First-principles data

Crystal  Space group  Case  Theory  Remark  Work function [eV]
ScPt5Ge  No. 123  (111)-oriented surface  r²SCAN  -  4.92
Pt2B  No. 194  (10-11)-oriented surface, outermost layer B, subsurface Pt  r²SCAN  -  5.28
Y6Bi5Se  No. 12  (131)-oriented surface, outermost layer Y6Bi5Se, subsurface Y6Bi5Se  r2SCAN+rVV10  -  3.61
Sc2TaN2  No. 129  (111)-oriented surface  r²SCAN  -  2.79
TcMn2Os  P4/mmm  (310) surface  r²SCAN  -  4.11
SmAuSn  No. 186  (10-12)-oriented surface, outermost layer Au, subsurface Sn  r²SCAN  -  3.68
Au4Si  -  slab cut parallel to the (110) plane, thickness ≈ 8 Å  optB88-vdW  doubtful  4.86
La2MgZn4Ga3  No. 115  (001)-oriented surface, outermost layer half a plane of Zn, subsurface MgGa  r²SCAN  -  3.96